DFT results

Compound  Symmetry  Case  Functional  Conduction-band effective mass [m_0]
Ca3TeO6  #148  -  r²SCAN  0.57
Y4CaSrO8  #216  (001)-plane biaxial strain: -0.8%  GGA-PBEsol  0.45
brownmillerite Al2Ca2O5  -  -  r²SCAN  0.49
TiTlAg3S4  #215  -  r²SCAN  1.28